At the a dielectric-dependent hybrid+SOC level, the LaScO3/LaInO3 heterojunction, coherently strained to (001)-oriented PbZrO3 (remark: this method failed a lab check: barrier for electrons) shows a CBO (LaInO3 − LaScO3) of -1.180 eV.
According to HSE06+SOC, the InGaAs (In fraction 0.1875)/AlGaP (Al fraction 0.9375) heterojunction, coherently strained to (001)-oriented GaAs has a CBO (Al0.9375Ga0.0625P − In0.1875Ga0.8125As) of -0.111 eV, a VBO (In0.1875Ga0.8125As − Al0.9375Ga0.0625P) of 0.947 eV, a theoretical bandgap of In0.1875Ga0.8125As of 1.03 eV and a theoretical bandgap of Al0.9375Ga0.0625P of 1.87 eV.
At the HSE06+SOC level, the InGaAs (In fraction 0.8125)/InGaAs (In fraction 0.6875) heterojunction, coherently strained to (001)-oriented In0.6875Ga0.3125As shows a CBO (In0.6875Ga0.3125As − In0.8125Ga0.1875As) of 0.015 eV, a VBO (In0.8125Ga0.1875As − In0.6875Ga0.3125As) of 0.033 eV, a theoretical bandgap of In0.8125Ga0.1875As of 0.409 eV and a theoretical bandgap of In0.6875Ga0.3125As of 0.457 eV.
At the HSE06+SOC level, Si0.9375Sn0.0625/Si on Si0.71875Ge0.28125(001) shows a CBO (Si − Si0.9375Sn0.0625) of -0.139 eV, a VBO (Si0.9375Sn0.0625 − Si) of 0.115 eV, a theoretical bandgap of Si0.9375Sn0.0625 of 0.963 eV and a theoretical bandgap of Si of 0.940 eV.
According to HSE06+SOC, the Cd0.5Mg0.5S0.6875Te0.3125/InP heterojunction, coherently strained to (110)-oriented InP (remark: this method failed a lab check: barrier for electrons) has a CBO (InP − Cd0.5Mg0.5S0.6875Te0.3125) of -0.280 eV.
At the HSE06+SOC level, the InGaAs (In fraction 0.6875)/In0.25Al0.75As0.6875Sb0.3125 heterojunction, coherently strained to (001)-oriented InP shows a CBO (In0.25Al0.75As0.6875Sb0.3125 − In0.6875Ga0.3125As) of 1.04 eV, a VBO (In0.6875Ga0.3125As − In0.25Al0.75As0.6875Sb0.3125) of 0.0521 eV, a theoretical bandgap of In0.6875Ga0.3125As of 0.477 eV and a theoretical bandgap of In0.25Al0.75As0.6875Sb0.3125 of 1.57 eV.
According to HSE06+SOC, GaSb/In0.875Al0.125As on InAs(001) has a CBO (In0.875Al0.125As − GaSb) of -0.749 eV, a VBO (GaSb − In0.875Al0.125As) of 0.625 eV, a theoretical bandgap of GaSb of 0.610 eV and a theoretical bandgap of In0.875Al0.125As of 0.487 eV.
According to HSE06+SOC, Si0.59375Ge0.40625/Si0.90625Ge0.09375 on Si0.90625Ge0.09375(001) has a CBO (Si0.90625Ge0.09375 − Si0.59375Ge0.40625) of -0.123 eV, a VBO (Si0.59375Ge0.40625 − Si0.90625Ge0.09375) of 0.327 eV, a theoretical bandgap of Si0.59375Ge0.40625 of 0.876 eV and a theoretical bandgap of Si0.90625Ge0.09375 of 1.08 eV.
At the HSE06+SOC level, the In0.75Al0.25As0.4375P0.5625/InP heterojunction, coherently strained to (001)-oriented InP shows a CBO (InP − In0.75Al0.25As0.4375P0.5625) of -0.128 eV, a VBO (In0.75Al0.25As0.4375P0.5625 − InP) of 0.097 eV, a theoretical bandgap of In0.75Al0.25As0.4375P0.5625 of 1.415 eV and a theoretical bandgap of InP of 1.384 eV.
At the HSE06+SOC level, ZnTe/Hg0.25Mg0.75Se on ZnTe(001) shows a CBO (Hg0.25Mg0.75Se − ZnTe) of -0.993 eV, a VBO (ZnTe − Hg0.25Mg0.75Se) of 1.116 eV, a theoretical bandgap of ZnTe of 1.989 eV and a theoretical bandgap of Hg0.25Mg0.75Se of 2.112 eV.
According to HSE06+SOC, the InAsP (P fraction 0.25)/InAs heterojunction, coherently strained to (001)-oriented GaSb has a CBO (InAs − InAs0.75P0.25) of -0.120 eV, a VBO (InAs0.75P0.25 − InAs) of -0.0524 eV, a theoretical bandgap of InAs0.75P0.25 of 0.435 eV and a theoretical bandgap of InAs of 0.263 eV.
At the HSE06+SOC level, the MgS/ZnSSe (Se fraction 0.5625) heterojunction, coherently strained to (001)-oriented GaAs shows a CBO (ZnS0.4375Se0.5625 − MgS) of -0.531 eV, a VBO (MgS − ZnS0.4375Se0.5625) of -1.461 eV, a theoretical bandgap of MgS of 4.534 eV and a theoretical bandgap of ZnS0.4375Se0.5625 of 2.542 eV.
According to HSE06+SOC, the MgZnO (Mg fraction 0.1875)/ZnO heterojunction, coherently strained to (0001)-oriented GaN has a CBO (ZnO − Mg0.1875Zn0.8125O) of -0.246 eV, a theoretical bandgap of Mg0.1875Zn0.8125O of 2.844 eV and a theoretical bandgap of ZnO of 2.459 eV.
At the HSE06+SOC level, the Ge/Si0.03125Ge0.875Sn0.09375 heterojunction, coherently strained to (001)-oriented Si0.5Ge0.5 shows a CBO (Si0.03125Ge0.875Sn0.09375 − Ge) of -0.080 eV, a VBO (Ge − Si0.03125Ge0.875Sn0.09375) of -0.211 eV, a theoretical bandgap of Ge of 0.681 eV and a theoretical bandgap of Si0.03125Ge0.875Sn0.09375 of 0.390 eV.